Computed values

When Cs2HgTe2 in I4/mmm, tetragonal is calculated with r2SCAN+rVV10, the density is 4.38 g/cm³, the energy above competing phases is 80 meV/atom and the cohesive energy is 2.34 eV/atom. We ran r2SCAN+rVV10 on Cs2BaBr4 in I-42d, tetragonal and found that its density is 4.47 g/cm³, its energy above competing phases is 29 meV/atom and its cohesive energy is 3.63 eV/atom. In experiments on Cs2BaBr4 (phase not stated), the density is 4.4 g/cm³ (Eu-doped). We ran r2SCAN+rVV10 on AgGa3Te5 in R3, rhombohedral and found that its density is 5.94 g/cm³, its energy above competing phases is 16 meV/atom and its cohesive energy is 3.08 eV/atom. When Mn2ScO6 in P42/mnm is calculated with r2SCAN, the density is 4.58 g/cm³, the energy above competing phases is 155 meV/atom and the cohesive energy is 5.33 eV/atom. When LuSeO3F in P21/m is calculated with HSE06, the density is 5.499 g/cm³, the mean distance to the nearest neighbour is 1.842 Å, the lattice constant a is 4.329 Å, the lattice constant b is 6.915 Å, the lattice constant c is 6.500 Å and the β of the conventional cell is 94.99 °. We ran r2SCAN+rVV10 on AgBiO3 in R-3, rhombohedral and found that its density is 8.41 g/cm³, its energy above competing phases is 72 meV/atom, its cohesive energy is 3.56 eV/atom and its states at Fermi level is 0.17 per eV per atom. When it is measured, the density is 8.18 g/cm³ (ilmenite-type, 296 K, from unit cell, neutron powder diffraction). When D022 VNi3 in I4/mmm is calculated with r2SCAN, the density is 8.682 g/cm³, the mean distance to the nearest neighbour is 2.468 Å, the lattice constant a is 3.490 Å, the lattice constant c is 7.130 Å and the mean distance from the V site to its 12 nearest neighbours is 2.486 Å. Experiment gives it a = 3.54, c = 7.22 Å (D0_22). When amorphous HfO2–WO3 (78 mol% HfO2, 22 mol% WO3) is calculated with r2SCAN+rVV10 (remark: a learned potential made the glass), the density is 8.28 g/cm³. When WRe4C3 in P-6m2, hexagonal is calculated with r2SCAN, the density is 17.81 g/cm³, the energy above competing phases is 14 meV/atom, the cohesive energy is 7.72 eV/atom and the states at Fermi level is 0.21 per eV per atom. When ZrTi2O in Cmmm, orthorhombic is calculated with r2SCAN+rVV10, the density is 5.74 g/cm³, the energy above competing phases is -30 meV/atom, the cohesive energy is 6.26 eV/atom and the states at Fermi level is 0.56 per eV per atom. We ran r2SCAN+rVV10 on amorphous (SiO2)0.695(Al2O3)0.198(CaO)0.108 (remark: a learned potential made the glass) and found that its density is 2.53 g/cm³. When Tl2ZrW3O12 in C2, monoclinic is calculated with r2SCAN, the density is 7.15 g/cm³.